DFT results

Formula & Symmetry & Theory & Result \\
\hline
Mo6Mn6C & Fd-3m & r²SCAN + spin-orbit coupling & orbital moments (spins along a, Mo) -0.006 μB \\
CoNiRh$_{2}$ & P4/mmm & r²SCAN + spin-orbit coupling & orbital moments (spins along c, Co) 0.072 μB; orbital moments (spins along c, Ni) 0.047 μB; orbital moments (spins along a, Co) 0.074 μB \\
Sc$_{5}$CoPt$_{4}$ & P4/mmm & r²SCAN + spin-orbit coupling & orbital moments (spins along c, Co) 0.048 μB; orbital moments (spins along a, Co) 0.051 μB \\
VFeNiPt & I$\bar{4}$m2 & r²SCAN + spin-orbit coupling & orbital moments (spins along c, V) -0.003 μB; orbital moments (spins along c, Pt) 0.063 μB \\
La$_{2}$FePtN & P4/mmm & r²SCAN + spin-orbit coupling & orbital moments (spins along c, Fe) 0.062 μB; orbital moments (spins along c, Pt) 0.033 μB; orbital moments (spins along a, Fe) 0.032 μB; orbital moments (spins along a, Pt) 0.015 μB \\
HfMnGe & I4/mmm & r²SCAN + spin-orbit coupling & orbital moments (spins along a, Mn) 0.005 μB \\
V$_{2}$Pt$_{9}$Ag & P4/mmm & r²SCAN + spin-orbit coupling & orbital moments (spins along c, V) 0.063 μB; orbital moments (spins along a, V) 0.053 μB \\
Co$_{6}$NiPd & C2/m & r²SCAN + spin-orbit coupling & orbital moments (spins along b, Ni) 0.037 μB \\
Ti2VCu & P4/mmm & r²SCAN + spin-orbit coupling & orbital moments (spins along c, Ti) -0.004 μB; orbital moments (spins along c, V) -0.019 μB; orbital moments (spins along c, Cu) 0.001 μB; orbital moments (spins along a, Ti) -0.002 μB; orbital moments (spins along a, V) -0.019 μB; orbital moments (spins along a, Cu) 0.005 μB \\
TiCo$_{2}$Au & P4/mmm & r²SCAN + spin-orbit coupling & orbital moments (spins along c, Au) -0.010 μB \\
CoNi$_{3}$Cu & R3m & r²SCAN + spin-orbit coupling & orbital moments (spins along c, Co) 0.073 μB; orbital moments (spins along a, Co) 0.070 μB \\
Hf2MoCo & P4/mmm & r²SCAN + spin-orbit coupling & orbital moments (spins along c, Co) 0.066 μB; orbital moments (spins along a, Co) 0.064 μB \\